Calculated properties

Ru₂TaAl (space group P4/mmm) / r²SCAN / formation enthalpy: -0.76 eV/atom